DFT results

[HSE06 hybrid DFT] CuPt-ordered Ga2AsP (space group R3m), C on As's site: ε(0/1-) − Ev = 0.04 eV, Ec − ε(0/1-) = 1.81 eV
[r2SCAN meta-GGA] α-BeO, V(O) (remark: some electrons of v_O(-4) may be the host's own; v_O(-4) has rearranged away from the named sites; v_O(-4) may not be converged; the host may rearrange around v_O(-4)): ε(2-/4-) − Ev = 8.07 eV
[DD-RSH-CAM] Sn2(SO4)3 (space group P-1), Cl on O's site, site 2i at 0.32 0.39 0.86: ε(1+/1-) − Ev = 3.59 eV, Ec − ε(1+/1-) = 2.82 eV
[HSE06 hybrid DFT] ordered Ga0.25Al0.75As (space group P-43m, #215), Al(i) (remark: further charges may be stable): ε(1+/0) − Ev = 1.88 eV, Ec − ε(1+/0) = 0.02 eV
[r2SCAN with HSE06 band edges] SrNb2O6 (space group P21/c), interstitial Sr (remark: further charges may be stable): ε(2+/1+) − Ev = 4.05 eV
[r2SCAN meta-GGA] non-crystalline Ge33.33O66.67, Sb(Ge), avg. over sites (remark: the same calculation in HSE06 failed its lab check; a learned potential made the glass): ε(1+/0) − Ev = 2.29 eV, ε(0/1-) − Ev = 2.27 eV, ε(1+/1-) − Ev = 2.28 eV
[DD-RSH-CAM] Ca2BiGaO6 (space group P21/c), N on O's site, site 4e at 0.36 0.21 0.05: ε(3+/2+) − Ev = 2.28 eV, Ec − ε(3+/2+) = 1.33 eV, ε(0/1-) − Ev = 3.14 eV, Ec − ε(0/1-) = 0.48 eV
[r2SCAN with HSE06 band edges] Hf3Ni4Bi4 (space group I-42m), interstitial H: ε(1+/0) − Ev = 0.55 eV, Ec − ε(1+/0) = 0.01 eV
[PBE0] m-ZrO2, N(O)-Sc(Zr) associate (remark: N_O–Sc_Zr(+4) may not be converged; the host may rearrange around N_O–Sc_Zr(+3)): ε(4+/3+) − Ev = 1.57 eV
[r2SCAN+rVV10 with HSE06 band edges] ScOCl (space group Pmmn, #59), Zr(Sc): ε(1+/0) − Ev = 4.81 eV, Ec − ε(1+/0) = 1.19 eV, ε(0/1-) − Ev = 5.37 eV, Ec − ε(0/1-) = 0.63 eV, ε(1-/2-) − Ev = 5.79 eV, Ec − ε(1-/2-) = 0.21 eV
[HSE06 hybrid DFT] MgGe2O5 (space group P-1), Al on Mg's site: ε(1+/0) − Ev = 4.63 eV, Ec − ε(1+/0) = 0.03 eV
[r2SCAN with HSE06 band edges] tetragonal SrTiO3 (space group I4/mcm), Li on Sr's site (remark: By its imaginary polar vibration the perfect crystal would distort at 0 K, and these numbers are for the undistorted form): ε(1+/1-) − Ev = 0.52 eV, Ec − ε(1+/1-) = 2.87 eV
[r2SCAN with HSE06 band edges] Cu6SnWSe8 (space group F-43m, #216), Sn(Cu) (remark: further charges may be stable): ε(1+/0) − Ev = 1.03 eV, Ec − ε(1+/0) = 0.02 eV
[r2SCAN with HSE06 band edges] hexagonal La2O3 (space group P-3m1), interstitial H (remark: further charges may be stable): ε(1+/1-) − Ev = 3.21 eV, Ec − ε(1+/1-) = 2.08 eV
[PBE0] ZnO, S(O)-V(Zn) associate (remark: S_O–v_Zn can rearrange into a lower defect): ε(1+/0) − Ev = 1.42 eV, ε(0/2-) − Ev = 2.05 eV
[HSE06 hybrid DFT] Ba2NdSbO6 (space group R-3, #148), W(Sb) (remark: 4f levels left out): ε(1+/0) − Ev = 3.89 eV, Ec − ε(1+/0) = 1.83 eV, ε(0/1-) − Ev = 4.40 eV, Ec − ε(0/1-) = 1.32 eV